First-principles data

| crystal | space group | system | theory | frequency below which heat is carried (50%) [cm-1] | frequency below which heat is carried (90%) [cm-1] |
|---|---|---|---|---|---|
| FeIn$_{2}$O$_{4}$ | I4$_{1}$/amd, tetragonal | calculated at 300 K | r2SCAN+U | 51 | 148 |